Crystal  Space group  Case  Method  Remark  Result
Rb₃TiBr₆  P2₁/c  -  r²SCAN+U+rVV10  -  field gradient Vzz (Ti) 8.43 ×10²¹ V/m²; field gradient's asymmetry (Ti) 0.16; quadrupole coupling size (Ti) 50.4 MHz; highest NQR line (Ti) 10.8 MHz
In₃GaP₃As  Amm2  (001) in-plane biaxial strain of +3%, no out-of-plane cell relaxation  GW (G0W0@r²SCAN)  -  calculated smallest direct gap 0.780 eV
La5Sb2Te2  Cmce  -  r²SCAN+rVV10  -  field gradient Vzz (Sb) -5.34 ×10²¹ V/m²; field gradient's asymmetry (Sb) 0.15; quadrupole coupling size (Sb) 70.0 MHz; highest NQR line (Sb) 20.9 MHz; field gradient Vzz (Te) -4.34 ×10²¹ V/m²; field gradient's asymmetry (Te) 0.27
L12 TiPt₃  -  -  LAK  doubtful: it includes the strain energy of another functional's geometry  energy of formation -0.87 eV/atom
CaMgPt₂Al  I-4m2  -  PET-OMAD-S (machine-learned potential)  -  lowest optical phonon at the zone centre (negative if imaginary) 91.01 cm⁻¹
Co₂P₅O₁₅  P2/c  -  DFT-HSE06  -  calculated band gap 0.00 eV
Mg₂GaO₂(BO₃)  Pbam  temp. 600 K  DFT-r2SCAN  -  lattice thermal conductivity within one 100 nm grain (a) 3.5 W/(m K); lattice thermal conductivity within one 100 nm grain (b) 3.4 W/(m K); lattice thermal conductivity within one 100 nm grain (c) 7.9 W/(m K)
Ag₃FeF₇  Cm  -  r²SCAN + spin-orbit coupling  -  spin magnetisation 0.31 T
Cs2Pt3S4  Fmmm  holes  r²SCAN + spin-orbit coupling  -  Seebeck coefficient at 900 K (doping 1e+18 per cm³) 765 μV/K; Seebeck coefficient at 900 K (doping 1e+19 per cm³) 568 μV/K; Seebeck coefficient at 900 K (doping 1e+20 per cm³) 370 μV/K; Seebeck coefficient at 900 K (doping 1e+21 per cm³) 174 μV/K
Ni₅Ge  Cmme  -  DFT-r2SCAN  -  energy of the cheapest swap of two unlike atoms 0.18 eV
Rb₂TcO₄  Pnma  -  DFT-r2SCAN  -  electron density of states mass 3.5 m_e; effective density of conduction states at 300 K 1.7e+20 per cm³; distance to the next conduction band of its spin 0.00 eV; distance to the conduction bottom of the other spin 0.42 eV; hole mass 5.3 m_e; hole density of states mass 3.5 m_e
ilmenite-type CaSnO₃(0001) on a SrGa₄O₇(100) substrate  -  -  r²SCAN+rVV10 with HSE06 band edges  -  valence offset (film less substrate) -0.63 eV; conduction offset (film less substrate) -0.20 eV
pyrochlore Y₂Ti₂O₇  Fd-3m  -  r²SCAN shifted to the HSE06 gap  -  onset of direct absorption at 10 per μm 4.76 eV; direct absorption at 589 nm 0.00 per μm; efficiency of an ideal solar cell 0.5 μm thick by direct absorption 0.0 %
Hf₂CrN₃  Immm  -  r²SCAN+rVV10  doubtful: it includes the strain energy of another functional's geometry  energy of formation -1.58 eV/atom
(001) BaSrCuGaO₃Se surface  P4/nmm  -  HSE06, as a correction to r²SCAN+rVV10  -  surface ionisation energy by HSE06 2.23 eV; surface electron affinity by HSE06 at the most stable face 0.54 eV
ordered Si₀.₂₅Ge₀.₇₅  R3m  (0001)-plane biaxial strain: +3%  MACE-MPA-0 (machine-learned potential)  -  lowest optical phonon at the zone centre (negative if imaginary) 58.26 cm⁻¹